Computed values

r²SCAN+rVV10 gives Si–Ca–O–N glass (23.1 at.% Si, 20.5 at.% Ca, 35.5 at.% O and 20.9 at.% N) (remark: a learned potential made the glass) a mean Born effective charge of calcium of 2.39 e, a mean Born effective charge of nitrogen of -2.31 e, a mean Born effective charge of oxygen of -1.97 e and a mean Born effective charge of silicon of 2.99 e.
r²SCAN+rVV10 predicts that the TlErS2(0001)/Nb2Se9(010) interface has a W_sep of 0.33 J/m², a shortest film–substrate distance of 3.16 Å and an interface dipole of -1.04 eV.
r²SCAN gives the zirconium cobalt germanide Zr5Co2Ge [I4/mcm, no. 140] a magnitude of the Ge quadrupole coupling constant of 24.6 MHz and a frequency of the uppermost Ge NQR line of 4.10 MHz.
r²SCAN + spin-orbit coupling predicts that holes in Ca4In2N [I41/amd] (remark: The undoped crystal's own electrons and holes change the coefficient by 10 μV/K or more up to 10²⁰ per cm³ at 300 K, up to 10²¹ at 600 K and up to 10²¹ at 900 K, and the second set's often at heavier doping and lower temperature too. Those values hang on the overlap, and on giving electrons and holes the same relaxation time. r2SCAN can close a real gap. HSE06 gives these bands no gap) has a S at carrier concentration 1e+18 cm⁻³ and T = 600 K of 22 uV/K, a S at carrier concentration 1e+19 cm⁻³ and T = 600 K of 22 uV/K, a S at carrier concentration 1e+20 cm⁻³ and T = 600 K of 22 uV/K and a S at carrier concentration 1e+21 cm⁻³ and T = 600 K of 22 uV/K.
r²SCAN predicts that the lanthanum palladium gold germanide La2Pd4Au2Ge [I4/mmm, no. 139] has a hyperbolic bandwidth of 0.00 eV and an average interband ε₂ between 800 and 2500 nm of 34.
r²SCAN gives the samarium silver arsenide SmAgAs2 [Pnma, no. 62] an average atomic basin volume of samarium from Bader analysis of 18.4 Å^3, an average atomic basin volume of silver from Bader analysis of 17.9 Å^3 and an average atomic basin volume of arsenic from Bader analysis of 24.5 Å^3.
r²SCAN+rVV10 predicts that RbZn2InBr6 [C2/c] has a magnitude of the Zn quadrupole coupling constant of 9.70 MHz, a frequency of the uppermost Zn NQR line of 2.76 MHz, an EFG Vzz (In) of -4.96 ×10²¹ V/m², a (Vxx − Vyy)/Vzz at the In site of 0.56, a magnitude of the In quadrupole coupling constant of 92.6 MHz and a frequency of the uppermost In NQR line of 15.0 MHz.
r²SCAN+rVV10 gives C15H26Br2N2Zn [P1, no. 1] an incompressibility of 12 GPa.
r²SCAN+rVV10 gives the strontium osmium chloride SrOsCl6 [R-3m, no. 166] an average spin moment ms per Os site including the moments it induces of 2 μB.
r²SCAN+rVV10 predicts that the cesium platinum uranium telluride CsPtUTe3 [Cmcm, no. 63] has a N(EF) with SOC of 0.41 per eV per atom.
r²SCAN shifted to the HSE06 gap + spin-orbit coupling predicts that the francium sodium lead fluoride FrNaPbF6 [P312, no. 149] has a refractive index n (λ → ∞) of 1.45, an electronic contribution to the dielectric constant of 2.10, a refractive index at 589 nm of 1.46, an optical anisotropy Δn in the long-wavelength limit of 0.001, a birefringence (λ = 589 nm) of 0.000 and a Vd of 46.
r²SCAN predicts that Nb3Sb2Te5 [I-43m, no. 217] (remark: without LO-TO splitting) has a top zone-centre optical mode of 246 cm-1.
r²SCAN shifted to the HSE06 gap predicts that the calcium magnesium tungsten oxide CaMg2WO6 [R3, no. 146] has a direct absorption onset at α = 1 μm⁻¹ of 4.95 eV, a calculated offset of the absorption onset above the band gap of 0.02 eV, a direct absorption onset at α = 10 μm⁻¹ of 4.99 eV, a direct contribution to the absorption coefficient at 589 nm of 0.00 per μm and an ideal solar cell efficiency η (thickness L = 0.5 μm, direct absorption) of 0.0 %.
r²SCAN gives the strontium copper yttrium selenide SrCuYSe3 [P2_1/m, no. 11] an E_form of -1.8 eV atom⁻¹.
r²SCAN predicts that the zirconium iron antimonide Zr5FeSb2 [I4/mcm, no. 140] has a Zr 4d projected DOS at the Fermi level (states/eV per Zr atom) of 0.98, a Fe 3d projected DOS at the Fermi level (states/eV per Fe atom) of 0.70, a Sb 5s projected DOS at the Fermi level (states/eV per Sb atom) of 0.011 and a Sb 5p projected DOS at the Fermi level (states/eV per Sb atom) of 0.11.
HSE predicts that the copper gold aluminum selenide CuAuAl2Se4 [I-42m, no. 121] has a calculated VBM–CBM gap of 1.4 eV.
r²SCAN+rVV10 gives the barium scandium arsenide Ba3ScAs3 [P2_1/c, no. 14] an electron occupation of the 5p subshell per barium atom of 6.0, an occupied Ba 5p band center relative to the valence band maximum of -12.93 eV, an electron occupation of the 3d subshell per scandium atom of 1.8, an electron occupation of the 4s subshell per arsenic atom of 1.7, an occupied As 4s band center relative to the valence band maximum of -8.90 eV and an electron occupation of the 4p subshell per arsenic atom of 4.7.
GGA-PBEsol predicts that a (0001)-oriented surface of Ti-V compound Ti4V3 [R-3m, no. 166] has a surface energy of 2.1 J/m².
r²SCAN predicts that the Ca-Cu-Ag-In compound CaCuAgIn [F-43m, no. 216] has a density of states at the Fermi level of 0.41 per eV per atom.
r²SCAN predicts that CeCo4B [P6/mmm] has a mass per unit volume of 8.66 g/cc, a formation energy ΔEcp relative to the most competing phases of 40 meV per atom, an atomization energy per atom of 5.03 eV atom⁻¹ and an electronic DOS g(EF) of 0.84 per eV per atom.
r²SCAN gives CaBiO3 [Pnma] an absorption cross section per unit volume of a small sphere in water from 400 to 700 nm of 13 μm²/μm³ and an absorption cross section per unit volume of a small sphere in water from 700 to 1350 nm of 13 μm²/μm³.
RPBE gives the (010) surface of Hf3Se [Cmcm] a DFT-RPBE adsorption energy E_ads of H of -1.05 eV.
r²SCAN predicts that the zirconium nitride Zr2N [P4_2/mnm, no. 136] has a ħω_p (intraband, unscreened) of 3.98 eV, a lowest bare plasma energy over all polarisations of 3.17 eV, a lowest plasmon frequency of 14.59 eV, a solar absorptance αs (opaque) of 49 %, a visible transmittance T_vis at a film thickness of 10 nm of 32 % and a hyperbolic bandwidth of 0.00 eV.
r²SCAN+rVV10 gives the Ba2Nb5O9(001)/AlNbO4(001) interface (remark: this method failed a lab check: work of separation) a W_sep of 0.935 J/m².